Computed values

Task: estimate the r2SCAN with HSE06 band edges result for Lu3B5O12 (Pmna, #53).
Answer: p type limit above valence band 1.16 eV and n type limit below conduction band 2.04 eV

Q: What does r2SCAN give for Mg2BaSb2 (P-3m1, #164)?
A: The shear modulus is 27 GPa and the Young's modulus is 67 GPa.

Q: What does EAM (force field) give for Ni5Co (P-6m2, #187)?
A: The lowest optical phonon at the zone centre (negative if imaginary) is 64.75 cm⁻¹.

Q: What does r2SCAN+D3(BJ) give for Tl2O2ClI (Pmm2, #25) (+2.4% (001) biaxial strain)?
A: The lattice constant a is 3.931 Å, the lattice constant b is 4.263 Å, the lattice constant c is 8.634 Å, the density is 6.923 g/cm³, the mean distance to the nearest neighbour is 2.429 Å and the shortest distance from O to its first shell of neighbours is 2.237 Å.

Task: estimate the HSE06 result for Rb2AgCmBr6 (Fm-3m, #225).
Answer: theoretical band gap 4.04 eV

Task: estimate the r2SCAN+SOC result for conduction-band electrons in Ca3As2P (P-62m, #189) (remark: The undoped crystal's own electrons and holes change the coefficient by 10 μV/K or more up to 10¹⁹ per cm³ at 300 K, up to 10¹⁹ at 600 K and up to 10²⁰ at 900 K, and the second set's often at heavier doping and lower temperature too. Those values hang on the gap, and on giving electrons and holes the same relaxation time. r2SCAN usually makes a gap too narrow. HSE06 gives these bands a gap of 0.37 eV).
Answer: highest power factor over relaxation time (300 K) 20 ×10¹⁰ W/(m K² s), highest power factor over relaxation time (600 K) 54 ×10¹⁰ W/(m K² s) and highest power factor over relaxation time (900 K) 84 ×10¹⁰ W/(m K² s)

Q: What does r2SCAN give for YNi4In6 (I-42m)?
A: The absorption of a small sphere in water (400 to 700 nm) is 11 μm²/μm³ and the absorption of a small sphere in water (700 to 1350 nm) is 4.0 μm²/μm³.

Q: What does r2SCAN+rVV10 give for o-SiP2 (Pnma, #62)?
A: The electron mass (along b) is 0.16 m_e, the electron mass (along a) is 1.4 m_e and the electron mass (along c) is 3.1 m_e.

Q: What does r2SCAN+rVV10 give for InAgNaCl6 (P312, #149)?
A: The mean Bader basin volume (Na) is 9.3 Å³, the mean Bader basin volume (Ag) is 16.3 Å³, the mean Bader basin volume (In) is 13.5 Å³ and the mean Bader basin volume (Cl) is 30.1 Å³.

Q: What does r2SCAN+rVV10 give for Rh2Te2IBr (Cm, #8) (T = 300 K)?
A: The median speed (heat carriers along the best direction) is 1.6 km/s and the median lifetime (heat carriers along the best direction) is 17 ps.

Q: What does r2SCAN+U give for AcFe3(BO3)4 (R32)?
A: The mean Bader basin volume (Fe) is 7.7 Å³, the mean Bader basin volume (Ac) is 20.2 Å³, the mean Bader basin volume (B) is 1.5 Å³ and the mean Bader basin volume (O) is 13.4 Å³.

Q: What does r2SCAN+D3(BJ) give for P2Se (P21/m, #11) (+0.75% (001) biaxial strain)?
A: The volume is 21.3 Å³/atom.